Calculated properties

At the r2SCAN+D3(BJ) level, Zn2HgAsI3 (space group Pm) shows a directional harmonic mean hole mass ⟨1/m_h*⟩⁻¹ of 0.352 m₀.